1. orthorhombic MnFeGaO₄ (Imma): r²SCAN+U MFP above which phonons contribute half of κ_L at 300 K from the Boltzmann transport equation with r²SCAN+U 130.8 nm, r2SCAN+U BTE 4ph share of heat-carrying phonon scattering at T = 300 K 4.2 %
2. olivine Mn₂GeO₄: r²SCAN+U MFP above which phonons contribute half of κ_L at 300 K from the Boltzmann transport equation with r²SCAN+U 25.6 nm, r2SCAN+U BTE 4ph share of heat-carrying phonon scattering at T = 300 K 10.0 %